Computed values

## Ti₃W₂MoB₄ (space group Amm2, #38)
r²SCAN results
unit cell volume: 226.0 Å³
number of formula units Z: 2

## PbMgSnSe₃ (space group C2, #5)
LDA results
unit cell volume (Z = 2): 301.6 Å³

## HfWO₅ (space group I4mm, #107)
MACE-MPA-0 (machine-learned potential) results
unit cell volume: 279.5 Å³
number of formula units Z: 2

## oldhamite (CaS)
GGA-PBEsol results
unit cell volume (Z = 4): 179.6 Å³

## BiMg2VO6 (space group Pnma)
BLYP results
unit cell volume (Z = 4): 565.2 Å³

## InAlGaP₂As (space group C2, #5)
r²SCAN results
unit cell volume: 548.9 Å³
number of atoms in the cell: 24

## PuO₂(OH)₂·H₂O (space group P1, #1)
r²SCAN+rVV10 results
unit cell volume: 231.4 Å³
number of formula units Z: 2
volume per atom: 11.57 Å³

## PrFeIrSi₂ (space group P4/nmm, #129)
GGA-PBE results
unit cell volume: 166.6 Å³
number of formula units Z: 2

## NH₄HPBr₃ (space group P-1, #2)
r²SCAN+D4 results
unit cell volume: 347.0 Å³
number of formula units Z: 2

## scheelite-type BiAsO₄
HSE results
unit cell volume: 303.1 Å³
number of atoms in the cell: 24
volume per atom: 12.63 Å³

## SbVC₂ (space group R3m, #160)
PBE+D3(BJ) results
unit cell volume (hexagonal axes): 191.7 Å³
number of formula units Z: 3
volume per atom: 15.97 Å³

## Cm₂RuSi₃ (space group Fmmm, #69)
r²SCAN results
unit cell volume: 957.1 Å³
number of atoms in the cell: 48

## NiMn3Cr2(PO4)6 (space group P1)
r²SCAN+U results
unit cell volume: 415.4 Å³
number of formula units Z: 1
volume per atom: 11.54 Å³

## A15 Nb₃Au
r²SCANh results
unit cell volume (8 atoms): 141.8 Å³
volume per atom: 17.72 Å³

## MnNi₅ (space group Cmmm, #65)
MACE-MPA-0 (machine-learned potential) results
unit cell volume (Z = 2): 135.1 Å³

## In₄AsSb₃ (space group Pc, #7)
PET-OMat-S (machine-learned potential) results
unit cell volume: 555.8 Å³
number of formula units Z: 2